Computed values

When Cu2CdGeTe3Se (Cm, monoclinic) is calculated with r²SCAN, the cell volume V (Z = 2) is 435.2 Å³.

When CdZn2O3 (P3m1, trigonal) is calculated with PBE, the cell volume V (6 atoms) is 82.94 Å³ and the volume per atom is 13.82 Å³.

When Ba2TiSnO6 (P4/mmm, tetragonal) is calculated with PBEsol, the cell volume V (Z = 1) is 132.7 Å³.

We ran rVV10 on W4Se3STe4 (Cm, monoclinic) and found that its cell volume V (24 atoms) is 579.6 Å³ and its volume per atom is 24.15 Å³.

When Zr5InSi3 (P63/mcm, hexagonal) is calculated with r²SCAN, the cell volume V is 346.1 Å³ and the number of atoms in the cell is 18.

When MgBe7 (P-6m2, hexagonal) is calculated with PBE, the cell volume V (8 atoms) is 77.09 Å³.

When Ti3TaNb2W3Al3 (Imm2, orthorhombic) is calculated with HSE06, the cell volume V (24 atoms) is 390.9 Å³ and the volume per atom is 16.29 Å³.

We ran r²SCAN on TiNb3S6 (P6322, hexagonal) and found that its cell volume V (20 atoms) is 364.2 Å³.

When La6Co2Ni (P-31m) is calculated with SOGGA, the cell volume V is 256.9 Å³, the number of atoms in the cell is 9 and the volume per atom is 28.54 Å³.

We ran r²SCAN on alpha-Na2MgPb and found that its cell volume V is 226.4 Å³ and its number of atoms in the cell is 8.

When AgAlSiSe4 (I-4, tetragonal) is calculated with PBEsol, the cell volume V is 332.0 Å³ and the number of formula units Z is 2.

We ran PBEsol on Cu2Cd3HgGa2Se8 (C2, monoclinic) and found that its cell volume V is 794.4 Å³ and its number of formula units Z is 2.

When Sc3BN4 (Amm2, orthorhombic) is calculated with PBE, the cell volume V is 180.5 Å³ and the number of formula units Z is 2.

When V2TlS2 (I4/mmm, tetragonal) is calculated with PBE, the cell volume V (10 atoms) is 194.7 Å³.

We ran PBEsol on zinc monoselenide (P42/mnm, tetragonal) and found that its cell volume V is 188.3 Å³ and its number of formula units Z is 4.

We ran r²SCAN+D3(BJ)-ATM on rutile germanium(IV) oxide (P42/mnm, tetragonal) and found that its cell volume V is 55.63 Å³ and its number of atoms in the cell is 6.

When Mn2Fe3W(PO4)6 (R3) is calculated with r²SCAN+U, the cell volume V (hexagonal axes, 108 atoms) is 1347 Å³ and the volume per atom is 12.47 Å³.

When SnGeMo2O8 (Imm2, orthorhombic) is calculated with MACE-MPA-0 (machine-learned potential) (remark: not the ground state), the cell volume V is 282.3 Å³ and the number of formula units Z is 2.

We ran PBEsol on lanthanum monogermanide (F-43m, cubic) and found that its cell volume V is 302.8 Å³, its number of formula units Z is 4 and its volume per atom is 37.85 Å³.

We ran r²SCAN on Ba3SrMg4Ag4 (Amm2, orthorhombic) and found that its cell volume V (24 atoms) is 740.4 Å³.

We ran LDA on titanium(III) nitride and found that its cell volume V (Z = 4) is 72.85 Å³.

We ran r²SCAN on YPt2Zn4 (I4/mmm, tetragonal) and found that its cell volume V is 223.7 Å³, its number of formula units Z is 2 and its volume per atom is 15.98 Å³.

We ran r²SCAN+U+rVV10 on Rb2NaCrF5 (I4/mmm, tetragonal) and found that its cell volume V (36 atoms) is 584.6 Å³.

When rock salt lead monoselenide is calculated with LDA, the cell volume V is 219.3 Å³ and the number of formula units Z is 4.

When KScCu2P2 (P-3m1, trigonal) is calculated with r²SCAN, the cell volume V (6 atoms) is 112.9 Å³.

When Ba2PtCu (R3m, rhombohedral) is calculated with PBEsol, the cell volume V (hexagonal axes) is 418.0 Å³, the number of atoms in the cell is 12 and the volume per atom is 34.83 Å³.

We ran EAM (force field) on TiCu3Al (Cmcm) and found that its cell volume V is 282.8 Å³ and its number of atoms in the cell is 20.

We ran PET-OMat-S (machine-learned potential) on InGa2AlAs4 (Pm, monoclinic) and found that its cell volume V (8 atoms) is 201.3 Å³.

When hexagonal trilithium phosphide is calculated with vdW-DF2, the cell volume V is 124.0 Å³ and the number of formula units Z is 2.

We ran r²SCAN+rVV10 on KMgHgCl5 (C2/c, monoclinic) and found that its cell volume V (Z = 4) is 849.3 Å³.

When LaRu2GeP (I4mm) is calculated with HISS+SOC, the cell volume V (10 atoms) is 174.8 Å³.

When NaHgN3O6 (R3, rhombohedral) is calculated with HSE06, the cell volume V (hexagonal axes) is 494.7 Å³ and the number of atoms in the cell is 33.